crystal & symmetry & method & result \\
\hline
SrZn3Al2 intermetallic & P6/mmm & r²SCAN & elastic shear modulus 38 GPa; elastic modulus 96 GPa \\
Y2CuAu & Fm-3m & r²SCAN & elastic shear modulus 35.4 GPa; elastic modulus 93.4 GPa; Poisson coefficient 0.32; mass density 8.27 g/cc; bulk modulus under hydrostatic loading 86.0 GPa; elastic anisotropy (universal index) 0.01 \\
SrNiBN & P4/nmm & r²SCAN & elastic shear modulus 62.9 GPa; elastic modulus 160 GPa; Poisson coefficient 0.27; mass density 5.40 g/cc; bulk modulus under hydrostatic loading 114 GPa; elastic anisotropy (universal index) 0.35 \\
magnesium nickel chromium oxide (Mg14NiCrO16) & Pmmm & r2SCAN+U & elastic shear modulus 124 GPa; elastic modulus 299 GPa; Poisson coefficient 0.20; mass density 3.92 g/cc; bulk modulus under hydrostatic loading 168 GPa; elastic anisotropy (universal index) 0.18 \\
YNpO4(OH)2 & P-1 & r²SCAN & elastic shear modulus 28.9 GPa; elastic modulus 70.3 GPa; Poisson coefficient 0.21; mass density 5.67 g/cc; bulk modulus under hydrostatic loading 35.6 GPa; elastic anisotropy (universal index) 3.9 \\
ZrTiBi4 intermetallic & I422 & r2SCAN+rVV10 & elastic shear modulus 39.1 GPa; elastic modulus 101 GPa; Poisson coefficient 0.29; mass density 10.7 g/cc; bulk modulus under hydrostatic loading 82.0 GPa; elastic anisotropy (universal index) 0.39 \\
palladium indium arsenide (Pd8In2As) & P4/mmm & r²SCAN & elastic shear modulus 54.4 GPa; elastic modulus 147 GPa; Poisson coefficient 0.35; mass density 10.8 g/cc; bulk modulus under hydrostatic loading 161 GPa; elastic anisotropy (universal index) 0.53 \\
Sc2Au3Al intermetallic & P-3m1 & r²SCAN & elastic shear modulus 26.9 GPa; elastic modulus 75.2 GPa; Poisson coefficient 0.40; mass density 10.8 g/cc; bulk modulus under hydrostatic loading 120 GPa; elastic anisotropy (universal index) 1.1 \\
double perovskite Ca2MnWO6 & - & r2SCAN+U & elastic shear modulus 70 GPa; elastic modulus 180 GPa \\
calcium iron nitride (Ca3FeN3) & P63/m & r²SCAN & elastic shear modulus 49.2 GPa; elastic modulus 124 GPa; Poisson coefficient 0.26; mass density 3.28 g/cc; bulk modulus under hydrostatic loading 84.1 GPa; elastic anisotropy (universal index) 0.10 \\
Ru7B3 & P63mc & r²SCAN & elastic shear modulus 117 GPa; elastic modulus 312 GPa \\
Nb2W5 intermetallic & R-3m & r²SCAN & elastic shear modulus 119 GPa; elastic modulus 313 GPa; Poisson coefficient 0.31; mass density 16 g/cc; bulk modulus under hydrostatic loading 274 GPa; elastic anisotropy (universal index) 0.15 \\
NbNi2Pt6 intermetallic & C2/m & r²SCAN & elastic shear modulus 90.6 GPa; elastic modulus 242 GPa; Poisson coefficient 0.33; mass density 17.5 g/cc; bulk modulus under hydrostatic loading 244 GPa; elastic anisotropy (universal index) 0.47 \\
Ag6Zn3F14 & P3 & r²SCAN & elastic shear modulus 14.6 GPa; elastic modulus 40.7 GPa; Poisson coefficient 0.39; mass density 6.01 g/cc; bulk modulus under hydrostatic loading 63.4 GPa; elastic anisotropy (universal index) 0.29 \\
BaAl2Te2Se2 & Cccm & r2SCAN+rVV10 & elastic shear modulus 15.1 GPa; elastic modulus 38.3 GPa; Poisson coefficient 0.27; mass density 4.46 g/cc; bulk modulus under hydrostatic loading 27.2 GPa; elastic anisotropy (universal index) 0.96 \\
NaBe2Bi2 & I4/mmm & r²SCAN & elastic shear modulus 7 GPa; elastic modulus 19 GPa \\